compound  space group  functional  remark  electronic thermal conductivity κe at 300 K estimated using the Wiedemann-Franz law [W/(m·K)]  bulk/shear modulus ratio  longitudinal wave speed cL [km s⁻¹]  speed of sound (transverse waves) [km s⁻¹]  average sound velocity [km s⁻¹]  Debye temperature TD [K]  minimum phonon thermal conductivity [W/(m·K)]
hexagonal SrPdCu4  P-6m2  r2SCAN  metallic, and in good metals electrons carry most of the heat  86  2.53  4.47  2.27  2.55  300  0.78
tetragonal Rh5Zn4Ga  P4/mmm  r2SCAN  metallic, and in good metals electrons carry most of the heat  150  2.24  5.51  2.91  3.26  409  1.1